DFT results

- Zn3BeSe4 (space group P-43m): r²SCAN magnetization M 0.00 μB/atom
- B3 AlAs: r²SCAN formation energy -0.63 eV/atom; vs experiment: formation enthalpy = -116.32 kJ/mol (298.15 K)
- CuPN₂(100) (I-42d)/K₂S(111) (Fm-3m) interface: r2SCAN+rVV10 closest atomic contact across the interface 2.09 Å, interface dipole potential 3.13 eV
- Ga₂Pd₂Sm (space group I4/mmm, no. 139): r²SCAN color coordinate L* 81, color coordinate a* -2, CIELAB b* (+ yellow, − blue) 24, chroma in the CIE L*a*b* colour space 24
- MgBa₂S₃ (space group Immm, no. 71): HSEsol computed E_gap 2.99 eV
- Ca2Pd3PtSn4 (space group P-4m2): r²SCAN ε_2 at 0.5 eV excluding the intraband (Drude) term 49, ε_2 at 0.75 eV excluding the intraband (Drude) term 61, ε_2 at 1 eV excluding the intraband (Drude) term 34, ε_2 at 1.25 eV excluding the intraband (Drude) term 28, ε_2 at 1.5 eV excluding the intraband (Drude) term 19, ε_2 at 2 eV excluding the intraband (Drude) term 8.8
- rock-salt MgTe: r²SCAN electronic dielectric permittivity ε_el (r2SCAN meta-GGA) 7.50
- ML WSSe (S side down) contacted by Cu(111): r2SCAN+rVV10 W_ad (unrelaxed) 0.805 J/m², vertical separation d_z at the interface 2.43 Å, WF of the contact 5.04 eV, ΔE_vac on adding the sheet -1.28 eV
- Ga₂CaSe₄ (space group I422, no. 97), Ga on the Se site (Ga_{Se}), in the growth that favours it most: r2SCAN+rVV10 with HSE06 band edges (remark: further charges may be stable) defect formation energy E^f for a mid-gap Fermi level 2.93 eV
- SnGeS₃ (space group P2₁/c, no. 14): r2SCAN+rVV10 rms atomic displacement of tin per Cartesian direction at 0 K 0.048 Å, rms atomic displacement of germanium per Cartesian direction at 0 K 0.043 Å, rms atomic displacement of sulfur per Cartesian direction at 0 K 0.057 Å
- Sc₂Y₂CSb₂ (space group I4/mmm, no. 139), neutral Y-site vacancy (V_{Y}), 35-atom cell, from the pure elements: PET-OMAD-S (machine-learned potential) formation enthalpy 2.29 eV
- Co₂Zr₃Sc (space group Pmc2₁, no. 26): r²SCAN mean net atomic charge of Sc from Bader analysis 1.41 e, mean net atomic charge of Zr from Bader analysis 0.82 e, mean net atomic charge of Co from Bader analysis -1.94 e